{"formula": "half-Heusler LiInGe", "sg": "F-43m", "xc": "r²SCAN+rVV10", "cell volume [Å³]": 249.1, "number of formula units Z": 4}
{"formula": "Mg2Si", "sg": "Fm-3m", "xc": "DFT-HSE06", "cell volume (Z = 4) [Å³]": 254.5}
{"formula": "LiCaBO3", "sg": "P-6", "xc": "DFT-r2SCAN", "cell volume [Å³]": 270.7, "number of formula units Z": 4, "volume per atom [Å³]": 11.28}
{"formula": "V2Co3Ni", "sg": "C2", "xc": "DFT-PBEsol", "cell volume [Å³]": 130.5, "number of formula units Z": 2, "volume per atom [Å³]": 10.88}
{"formula": "B33 HfPt", "sg": "Cmcm", "xc": "DFT-PBEsol", "cell volume (8 atoms) [Å³]": 146.5}
{"formula": "Ba6Pt3Sb", "sg": "P2_1/m", "xc": "DFT-r2SCAN", "cell volume (20 atoms) [Å³]": 771.2, "volume per atom [Å³]": 38.56}
{"formula": "Cs3ZnCl5", "sg": "I4/mcm", "xc": "DFT-PBE", "cell volume (Z = 4) [Å³]": 1348}
{"formula": "Cs2RbTeF", "sg": "Imma", "xc": "DFT-r2SCAN", "cell volume [Å³]": 758.6, "number of formula units Z": 4, "volume per atom [Å³]": 37.93}
{"formula": "ZrTaNbN", "sg": "P4mm", "xc": "SevenNet-l3i5 (machine-learned potential)", "cell volume (8 atoms) [Å³]": 125.9}
{"formula": "GeSi4", "sg": "R3m", "xc": "DFT-PBE", "cell volume (hexagonal axes, 30 atoms) [Å³]": 630.1, "volume per atom [Å³]": 21.00}
{"formula": "Pb3Si6C", "sg": "Imm2", "xc": "PET-OMAD-S (machine-learned potential)", "cell volume (Z = 2) [Å³]": 454.1}
{"formula": "Mg3Y4Al", "sg": "P4/mmm", "xc": "DFT-HSE06", "cell volume (8 atoms) [Å³]": 212.4}
{"formula": "aluminum nitride", "xc": "PET-MAD-S 1.6 (machine-learned potential)", "cell volume [Å³]": 41.63, "number of atoms in the cell": 4, "volume per atom [Å³]": 10.41}
{"formula": "CeAg3As2", "sg": "P-3m1", "xc": "rMS-RPBEl", "cell volume [Å³]": 122.1, "number of formula units Z": 1}
{"formula": "MgBeZn2S4", "sg": "I-42m", "xc": "DFT-PBEsol", "cell volume [Å³]": 297.0, "number of atoms in the cell": 16, "volume per atom [Å³]": 18.56}
{"formula": "ε-triiron nitride", "xc": "DFT-r2SCAN", "remark": "doubtful", "cell volume (8 atoms) [Å³]": 81.35}
{"formula": "La5Zn4Sn", "sg": "P4/mmm", "xc": "DFT-r2SCAN", "cell volume [Å³]": 273.3, "number of atoms in the cell": 10}
{"formula": "TlHg2SbTe4", "sg": "C2", "xc": "r²SCAN+rVV10", "cell volume [Å³]": 1089, "number of atoms in the cell": 32}
{"formula": "Cd3Zn2TeSe4", "sg": "Cm", "xc": "r²SCAN+rVV10", "cell volume [Å³]": 540.2, "number of formula units Z": 2}
{"formula": "Cs5Au3H", "sg": "I4/mcm", "xc": "DFT-r2SCAN", "cell volume [Å³]": 1500, "number of atoms in the cell": 36}
{"formula": "nickel(II) sulfide", "sg": "R-3m", "xc": "rVV10", "cell volume (hexagonal axes, Z = 6) [Å³]": 197.7}
{"formula": "ZnHgTe2", "sg": "P-4m2", "xc": "MACE-MPA-0 (machine-learned potential)", "cell volume [Å³]": 133.3, "number of formula units Z": 1}
{"formula": "Mn2Co2C", "sg": "P4/mmm", "xc": "DFT-r2SCAN", "cell volume [Å³]": 57.05, "number of atoms in the cell": 5}
{"formula": "K2Pu3O10", "sg": "I4/mmm", "xc": "DFT-r2SCAN", "cell volume (30 atoms) [Å³]": 451.8, "volume per atom [Å³]": 15.06}
{"formula": "Tl3Cu3Ta2S8", "sg": "C2", "xc": "HSEsol", "cell volume (32 atoms) [Å³]": 784.6}
{"formula": "CoMn", "sg": "R-3m", "xc": "MEAM (force field)", "cell volume (hexagonal axes) [Å³]": 69.07, "number of atoms in the cell": 6}
{"formula": "BaIn6Pb2", "sg": "P4/mmm", "xc": "DFT (LDA)", "cell volume (Z = 1) [Å³]": 256.9}
{"formula": "CrB-type tantalum monoboride", "xc": "DFT-PBEsol", "cell volume (Z = 4) [Å³]": 88.80, "volume per atom [Å³]": 11.10}
{"formula": "CoCuAl2", "sg": "Cmme", "xc": "DFT-PBEsol", "cell volume (Z = 4) [Å³]": 195.1, "volume per atom [Å³]": 12.19}
{"formula": "Be2NiZnAl2", "sg": "Pm", "xc": "MACE-MPA-0 (machine-learned potential)", "cell volume [Å³]": 157.9, "number of atoms in the cell": 12}
{"formula": "PtAgO2", "sg": "P2/m", "xc": "MACE-MPA-0 (machine-learned potential)", "cell volume (8 atoms) [Å³]": 113.5, "volume per atom [Å³]": 14.19}
{"formula": "PrSi2P6", "sg": "Cmc2_1", "xc": "DFT-r2SCAN", "cell volume [Å³]": 2985, "number of atoms in the cell": 144}